Simulation summary

r2SCAN+U gives BaFeSi₄O₁₀ [P4/nmm] a Fe atomic magnetic moment μ(Fe) of 3.44 Bohr magnetons.